[DFT (r2SCAN)] Cu3MoO3 (space group C2/m): net moment = 0.0 μB/atom
[r²SCAN with spin–orbit coupling] Cu6SnWS8 (space group F-43m): r2SCAN gap with the coupling = 0.74 eV
[r²SCAN+U] CsFe2F6 (space group C2/m): field gradient Vzz (Cs) = 0.69 ×10²¹ V/m², field gradient's asymmetry (Cs) = 0.96, quadrupole coupling size (Cs) = 0.057 MHz, highest NQR line (Cs) = 0.011 MHz
[DFT (r2SCAN)] V3Cu2N (space group P4132): plasma frequency = 2.31 eV, rms Fermi velocity = 1.62 ×10⁵ m/s, resistivity times mean free path = 16.1 ×10⁻¹⁶ Ω m²